Simulation summary

Crystal; Symmetry; System; Method; Band gap with the 4f electrons by r2SCAN+U [eV]
Bi2YbTe4; R-3m, rhombohedral; U: 5, valence: 2; r²SCAN+U, with Yb²⁺ and U = 5 eV; 0.99
EuBe2(BO3)2; P-1; -; r²SCAN+U, with Eu²⁺ and U = 5 eV; 2.93